Simulation summary

- Sc3Au4Zn [P4/mmm, tetragonal]: r2SCAN meta-GGA states at the Fermi level 0.46 per eV per atom
- BaPt2Sb2 [C2/m, monoclinic]: r²SCAN+rVV10 states at the Fermi level 0.49 per eV per atom
- MgZrInAl [Pmmm, orthorhombic]: r2SCAN meta-GGA states at the Fermi level 0.28 per eV per atom
- Ti6Ga2N [P4/mmm, tetragonal]: r2SCAN meta-GGA states at the Fermi level 0.80 per eV per atom
- Sc3Ir [Immm]: r2SCAN meta-GGA states at the Fermi level 0.84 per eV per atom
- TaNi12Si3 [P4/mmm, tetragonal]: r2SCAN meta-GGA states at the Fermi level 0.21 per eV per atom
- Pt12In3Ge [P4/mmm, tetragonal]: r2SCAN meta-GGA states at the Fermi level 0.68 per eV per atom
- CoPt12Cu3 [P4/mmm]: r2SCAN meta-GGA states at the Fermi level 0.80 per eV per atom
- LuCuSi [P6_3/mmc, hexagonal]: r2SCAN meta-GGA states at the Fermi level 0.34 per eV per atom
- Mg3PdIn3Ge2 [P-62m]: r2SCAN meta-GGA states at the Fermi level 0.17 per eV per atom
- SrCa4Au5 [P4/mmm]: r2SCAN meta-GGA states at the Fermi level 0.66 per eV per atom
- InGaSn4 [Immm, orthorhombic]: r2SCAN meta-GGA states at the Fermi level 0.43 per eV per atom